* Mg3Pt2Ga (Fd-3m): DFT (r2SCAN) formation energy per atom -0.77 eV per atom
* Au<sub>4</sub>Ta<sub>2</sub>NbZr<sub>3</sub> (Amm2): DFT (r2SCAN) formation energy per atom -0.33 eV per atom
* SmHfZr<sub>4</sub>GeNbO<sub>16</sub> (P2): DFT (r2SCAN) formation energy per atom -3.32 eV per atom
* SrIn5Ga (P4/mmm): DFT (r2SCAN) formation energy per atom -0.22 eV per atom
* MoTa<sub>3</sub> (Immm): DFT (r2SCAN) formation energy per atom -0.12 eV per atom
* Ir<sub>5</sub>FeTi<sub>4</sub> (P4/mmm): DFT (r2SCAN) formation energy per atom -0.76 eV per atom
* Ni<sub>4</sub>Pr<sub>3</sub>Ge<sub>4</sub> (Immm): DFT (r2SCAN) formation energy per atom -0.73 eV per atom
* AlPd<sub>2</sub>Sr (Pmmn): r²SCAN+rVV10 (remark: doubtful: it includes the strain energy of another functional's geometry) formation energy per atom -0.76 eV per atom